Simulation summary

Formula  Symmetry  Functional  Result
Hg2Pb2SSe3  P3m1, no. 156  DFT-HSE06  cell volume 266.8 Å³; number of atoms in the cell 8
BiO4V  Ama2, no. 40  r2SCANh  cell volume (24 atoms) 427.4 Å³
TiNi6Ge6  P6/mmm  DFT-r2SCAN  cell volume 168.4 Å³; number of atoms in the cell 13
IrNiPd2Si2  P3m1, no. 156  PET-OMat-S (machine-learned potential)  cell volume (Z = 1) 86.19 Å³; volume per atom 14.36 Å³
Ta3Re  Fm-3m  DFT-r2SCAN  cell volume (16 atoms) 270.4 Å³
SeZn  P63/mmc, no. 194  PW91  cell volume (4 atoms) 77.60 Å³
Zr2Cu2Ga3  Cmcm  DFT-r2SCAN  cell volume 457.0 Å³; number of atoms in the cell 28
C10H12O4N2  P-1, no. 2  r2SCAN+rVV10  cell volume 236.9 Å³; number of atoms in the cell 28
Ca3Ni5Si  P-3m1  DFT-r2SCAN  cell volume 275.2 Å³; number of atoms in the cell 18; volume per atom 15.29 Å³
CaGeMn3  Pmma, no. 51  DFT-r2SCAN  cell volume (40 atoms) 756.8 Å³
Ag3Pd  Pm-3m, no. 221  EAM (force field)  cell volume (4 atoms) 65.37 Å³
AsP3  R3, no. 146  DFT (LDA)  cell volume (hexagonal axes) 228.2 Å³; number of atoms in the cell 12